Computed values

antiperovskite Sm3InN was studied in r2SCAN meta-GGA, where its perceptual lightness L* equals 80, its a* value equals 4, its CIELAB b* (+ yellow, − blue) equals 5 and its chroma in the CIE L*a*b* colour space equals 7.